Calculated properties

Compound	Space group	Method	Remark	Result
Li5TiN3	C2/m	r²SCAN	-	volume of the unit cell (Z = 4) 343.4 Å³
WNi3	#194	r²SCAN	-	volume of the unit cell 93.22 Å³; number of atoms in the cell 8; volume per atom 11.65 Å³
tetragonal perovskite strontium stannate	-	r²SCAN	-	volume of the unit cell (Z = 4) 265.2 Å³
ScTa2Fe9	#166	r²SCAN	-	volume of the unit cell (hexagonal axes) 484.9 Å³; number of atoms in the cell 36
ScIn8Ga16Al7O48	#5	r2SCANh	-	volume of the unit cell 1768 Å³; number of atoms in the cell 160
LiTmCuF6	#149	r²SCAN	-	volume of the unit cell (9 atoms) 106.7 Å³
Sr2ZrNbO6	#123	MACE-MPA-0 (machine-learned potential)	-	volume of the unit cell (Z = 1) 141.9 Å³
Ba2MnTeO6	#225	PBEsol+U	not the ground state	volume of the unit cell 550.3 Å³; number of atoms in the cell 40
Zr2Hf2Ge3	#12	GGA-PBEsol	-	volume of the unit cell 291.4 Å³; number of formula units Z 2; volume per atom 20.81 Å³
V2FeAl	I4/mmm	r²SCAN	-	volume of the unit cell (16 atoms) 211.2 Å³
chalcopyrite silver aluminum selenide	-	r²SCAN	-	volume of the unit cell (16 atoms) 393.1 Å³
Ba8Ta7WO16N8	#99	r²SCAN	-	volume of the unit cell 566.8 Å³; number of atoms in the cell 40; volume per atom 14.17 Å³
Na2Tl2P2S6	C2/m	r2SCAN+rVV10	-	volume of the unit cell 604.3 Å³; number of atoms in the cell 24
YAg2Si2	#69	r²SCAN	-	volume of the unit cell 367.6 Å³; number of formula units Z 4; volume per atom 18.38 Å³
Ti3Fe2In	P4/mmm	N12	-	volume of the unit cell 87.35 Å³; number of formula units Z 1
Y2PtAu	#225	PET-OMAD-S (machine-learned potential)	-	volume of the unit cell 341.3 Å³; number of atoms in the cell 16
TiVO4	#31	PET-OMat-S (machine-learned potential)	-	volume of the unit cell (12 atoms) 126.3 Å³
Mg6Ge2Si	#71	r2SCAN+rVV10	-	volume of the unit cell 381.2 Å³; number of formula units Z 2
Au6CdBi	Pmm2	HSE	-	volume of the unit cell 154.6 Å³; number of formula units Z 1
V6Ga2C	Immm	PET-OMat-S (machine-learned potential)	-	volume of the unit cell (Z = 2) 233.4 Å³
TiInC	#129	r²SCAN	-	volume of the unit cell 95.82 Å³; number of formula units Z 2
Ba4SrSn5O15	#123	rigid-ion Morse (force field)	-	volume of the unit cell 348.1 Å³; number of atoms in the cell 25; volume per atom 13.93 Å³
C20H8S2	#14	HSE06+D3(BJ)	-	volume of the unit cell (Z = 2) 630.7 Å³
ordered Ga0.25Al0.75N	#166	PET-OMat-S (machine-learned potential)	-	volume of the unit cell (hexagonal axes, 24 atoms) 209.7 Å³